At the HSEsol level, Ba2FePbS6 (P4/mmm) (remark: another spin order may be lower) shows a net moment of 3.61 μB/formula unit.